Formula & Symmetry & Theory & Electronic heat capacity coefficient γ [mJ/(mol K²)] \\
\hline
Sc6Ru3Pd2 & Immm & PBEsol+DMFT & 13.30 \\
ReNiSn & P4/nmm & PBEsol+DMFT & 5.526 \\
Fe3Ge & Pm-3m & PBEsol+DMFT & 114.04 \\
ScTiFe2C & P4/mmm & PBEsol+DMFT & 22.045 \\